{"compound": "Pt4Al3Ga", "space_group": "Im-3m, no. 229", "method": "rSCAN", "density of states within about 0.4 eV of the Fermi energy [states/eV per atom]": 0.323}
{"compound": "AgCu7", "space_group": "Fmmm, no. 69", "system": "substitutional Zn on the Ag site, substitution level 1/4", "method": "vdW-DF2", "density of states within about 0.4 eV of the Fermi energy [states/eV per atom]": 0.308}
{"compound": "In4N3P", "space_group": "P3m1, no. 156", "system": "neutral vacancy on the In sublattice (site 4 of 4), supercell of 32 atoms", "method": "DFT-LDA", "density of states within about 0.4 eV of the Fermi energy [states/eV per atom]": 0.244}
{"compound": "TiNi2ZnAl4", "space_group": "I4/mmm, no. 139", "method": "GGA-PBEsol", "remark": "doubtful: it relaxed to a cell whose proportions differ from the given one's by over 8%", "density of states within about 0.4 eV of the Fermi energy [states/eV per atom]": 0.423}
{"compound": "Sc7Ni2Te2", "space_group": "Imm2, no. 44", "system": "uniaxially strained by +3% along [100]", "method": "AM05", "density of states within about 0.4 eV of the Fermi energy [states/eV per atom]": 1.015}
{"compound": "MgLaGa2Al", "space_group": "I-4m2, no. 119", "system": "neutral La antisite on the Mg site, supercell of 25 atoms", "method": "HSE06 hybrid DFT", "density of states within about 0.4 eV of the Fermi energy [states/eV per atom]": 0.404}
{"compound": "BaCaMg2Au4Sn2", "space_group": "C222", "method": "SG4", "density of states within about 0.4 eV of the Fermi energy [states/eV per atom]": 0.500, "mixing energy relative to BaMgAu2Sn and CaMgAu2Sn in the I-4m2 structure [meV per atom]": 6.302}
{"compound": "TaCo2Ga", "space_group": "Fm-3m, no. 225", "system": "substitutional Nb on the Ta site, substitution level 1/8", "method": "r2SCAN meta-GGA", "density of states within about 0.4 eV of the Fermi energy [states/eV per atom]": 0.222, "spin polarization near E_F [%]": 87.01, "total spin magnetic moment of the cell [Bohr magnetons]": 16, "maximum site-projected spin moment [Bohr magnetons]": 1.163}